Computed values

BiPd4As (C2/c, monoclinic); r2SCAN; hull distance: 66 meV/atom; cohesive energy (E_coh): 3.87 eV per atom; density of states at the Fermi level: 0.48 per eV per atom; bare electronic specific heat coefficient γ: 6.84 mJ/(mol K²); mass per unit volume: 11.16 g/cm^3; DFT+SOC formation energy: -0.246 eV per atom